First-principles data

MnTeSe4 (C2/m, #12); r2SCAN+rVV10; net moment per formula unit: 3.02 μB
CoMo3P4 (Pnnm, #58); r2SCAN+rVV10; total spin moment: 0.00 μB per formula unit
ULi3O4 (C2/m, #12); r2SCAN+U; magnetic moment per formula unit: 0.00 μB
NiPdPtAl (I-4m2); r2SCAN; magnetic moment per formula unit: 0.57 μB
ScMn3Mg2S8 (C2/m, #12); r2SCAN; magnetic moment: 3.92 μB per formula unit
YHBr2 (P63/mmc, #194); PBE; net moment: 0.00 μB per formula unit
TiRhCu2O6 (P-1, #2); r2SCAN (remark: the magnetic order is undecided); net magnetic moment: 1.0 μB/formula unit
InCo4Sc5 (P4/mmm, #123); HSE03; magnetic moment: 1.97 μB per formula unit
V3Nb2Ge (R-3m, #166); PBEsol; total spin moment: 0.00 μB/formula unit
Li3Be2(PO4)F4 (I-4); r2SCAN; total spin moment: 0.00 μB per formula unit
TlTeI3 (P21/c); r2SCAN+rVV10; net moment: 0.00 μB per formula unit
SnTa3RbSb4 (P6/mmm, #191); r2SCAN+rVV10; magnetic moment per formula unit: 0.00 μB
Ni4Ta (I4/m, #87); r2SCAN; total spin moment: 0.34 μB/formula unit
Pd5TiSe (P4/mmm, #123); r2SCAN; magnetic moment: 0.00 μB/formula unit
Mn4MgS4Te (I-4m2, #119); PBEsol+SOC (remark: another spin order may be lower); net moment: 19.61 μB/formula unit
Ti3CrMo2N6 (P-6); AM05; net magnetic moment: 0.11 μB per formula unit